{"compound": "Ge3C", "space_group": "#164", "method": "r2SCAN", "volume of the unit cell [Å³]": 137.2, "number of atoms in the cell": 8}
{"compound": "Ge3Si3N8", "space_group": "#44", "method": "MACE-MPA-0 (machine-learned potential)", "volume of the unit cell [Å³]": 258.8, "number of formula units Z": 2}
{"compound": "Li3LuF6", "space_group": "#146", "method": "r²SCAN+rVV10", "volume of the unit cell (hexagonal axes) [Å³]": 314.1, "number of formula units Z": 3}
{"compound": "CdMg3Se4", "space_group": "#25", "method": "MACE-MPA-0 (machine-learned potential)", "volume of the unit cell [Å³]": 222.7, "number of formula units Z": 1}
{"compound": "Ga2Al2AsSb3", "space_group": "#8", "method": "PET-MAD-S 1.6 (machine-learned potential)", "volume of the unit cell [Å³]": 439.8, "number of formula units Z": 2, "volume per atom [Å³]": 27.49}
{"compound": "Sr3Ta5O15", "space_group": "#127", "method": "r2SCAN", "volume of the unit cell (Z = 2) [Å³]": 613.2}
{"compound": "PbBr2", "space_group": "#225", "method": "PET-OMAD-S (machine-learned potential)", "volume of the unit cell [Å³]": 385.0, "number of atoms in the cell": 12}
{"compound": "SrCa3P2", "space_group": "#166", "method": "rev-vdW-DF2", "volume of the unit cell (hexagonal axes, 36 atoms) [Å³]": 1291}
{"compound": "TiNiP", "space_group": "#187", "method": "rSCAN", "volume of the unit cell (Z = 1) [Å³]": 39.12}
{"compound": "BaCd4La", "space_group": "#216", "method": "PET-MAD-S 1.6 (machine-learned potential)", "volume of the unit cell [Å³]": 658.6, "number of formula units Z": 4, "volume per atom [Å³]": 27.44}
{"compound": "RbZn4P3", "space_group": "#123", "method": "r2SCAN", "volume of the unit cell [Å³]": 164.8, "number of atoms in the cell": 8}
{"compound": "CrFeB2", "space_group": "Cmcm", "method": "PET-OMat-S (machine-learned potential)", "volume of the unit cell (16 atoms) [Å³]": 133.0, "volume per atom [Å³]": 8.311}